{"compound": "tetragonal intermetallic CaRhNiSn₂", "space_group": "I4̄m2, #119", "method": "HSE06", "unit-cell volume [Å³]": 210.8, "number of formula units Z": 2}
{"compound": "rhombohedral bismuth indium oxide BiIn₃O₆", "space_group": "R3, #146", "method": "PBE", "unit cell volume (hexagonal axes) [Å³]": 421.1, "number of atoms in the cell": 30, "volume per atom [Å³]": 14.04}
{"compound": "monoclinic Ag₂CdSiSe₂Te₂", "space_group": "C2, #5", "method": "r²SCAN", "unit cell volume (Z = 2) [Å³]": 455.0, "volume per atom [Å³]": 28.44}
{"compound": "NbIr", "space_group": "P4/mmm", "method": "vdW-DF-cx", "unit cell volume (2 atoms) [Å³]": 31.26, "volume per atom [Å³]": 15.63}
{"compound": "tetragonal yttrium scandium rhodium telluride YScRh₂Te₂", "space_group": "P4̄m2, #115", "method": "AM05", "unit cell volume (6 atoms) [Å³]": 127.1, "volume per atom [Å³]": 21.18}
{"compound": "monoclinic BiWSbO₆", "space_group": "C2, #5", "method": "r²SCAN", "cell volume [Å³]": 507.2, "number of formula units Z": 4}
{"compound": "orthorhombic calcium palladium germanide Ca₃PdGe₃", "space_group": "Cmcm, #63", "method": "r²SCAN", "conventional cell volume (28 atoms) [Å³]": 628.9, "volume per atom [Å³]": 22.46}
{"compound": "Ti2InN3", "space_group": "P-3m1", "method": "MACE-MPA-0 (machine-learned potential)", "unit-cell volume [Å³]": 64.42, "number of atoms in the cell": 6, "volume per atom [Å³]": 10.74}
{"compound": "MoZn3", "space_group": "Pm-3m", "method": "r²SCAN", "unit cell volume (4 atoms) [Å³]": 56.08, "volume per atom [Å³]": 14.02}
{"compound": "cubic manganese disulfide", "space_group": "Pa3̄, #205", "method": "SevenNet-0 (machine-learned potential)", "unit-cell volume [Å³]": 168.5, "number of formula units Z": 4}
{"compound": "monoclinic intermetallic TiNiAl₆", "space_group": "C2/m, #12", "method": "MACE-MPA-0 (machine-learned potential)", "remark": "doubtful: it relaxed to a cell whose proportions differ from the given one's by over 8%", "cell volume V (16 atoms) [Å³]": 237.7, "volume per atom [Å³]": 14.86}
{"compound": "hexagonal hafnium gallium nitride Hf₂GaN", "space_group": "P6₃/mmc, #194", "method": "r²SCAN-L", "volume of the conventional unit cell (8 atoms) [Å³]": 123.0}
{"compound": "orthorhombic In₃PAs₂", "space_group": "Imm2, #44", "method": "r²SCAN", "unit cell volume (Z = 2) [Å³]": 330.5}
{"compound": "orthorhombic Na₂MgGeO₄", "space_group": "Pmm2, #25", "method": "MACE-MPA-0 (machine-learned potential)", "volume of the conventional unit cell [Å³]": 86.92, "number of atoms in the cell": 8, "volume per atom [Å³]": 10.87}
{"compound": "CsLiF2", "space_group": "C2/c", "method": "r²SCAN", "cell volume V (32 atoms) [Å³]": 566.4, "volume per atom [Å³]": 17.70}
{"compound": "rhombohedral hafnium disulfide", "space_group": "R3̄m, #166", "method": "rev-vdW-DF2", "conventional cell volume (hexagonal axes, 18 atoms) [Å³]": 400.5}
{"compound": "rhombohedral Na₂ZrTeO₆", "space_group": "R3̄, #148", "method": "r²SCAN", "volume of the conventional unit cell (hexagonal axes, 30 atoms) [Å³]": 360.3}
{"compound": "hexagonal nickel indium antimonide Ni₆InSb", "space_group": "P6̄m2, #187", "method": "HSE06", "unit cell volume (8 atoms) [Å³]": 99.77}
{"compound": "NiFe", "space_group": "R-3m", "method": "SevenNet-0 (machine-learned potential)", "cell volume (hexagonal axes, 6 atoms) [Å³]": 67.63}
{"compound": "orthorhombic intermetallic HfRhZn", "space_group": "Cmcm, #63", "method": "r²SCAN", "conventional cell volume [Å³]": 197.5, "number of atoms in the cell": 12}
{"compound": "CaAu11Si", "space_group": "C2/m", "method": "r²SCAN", "volume of the unit cell [Å³]": 487.2, "number of formula units Z": 2}
{"compound": "W2Mo3Ni", "space_group": "Pmmm", "method": "r²SCAN", "unit cell volume [Å³]": 91.08, "number of formula units Z": 1}
{"compound": "orthorhombic Mg₅Se₃Te₂", "space_group": "Imm2, #44", "method": "MS0", "unit cell volume [Å³]": 583.7, "number of formula units Z": 2, "volume per atom [Å³]": 29.18}
{"compound": "cubic intermetallic VAg₃", "space_group": "Pm3̄m, #221", "method": "MS1", "unit cell volume (4 atoms) [Å³]": 68.57, "volume per atom [Å³]": 17.14}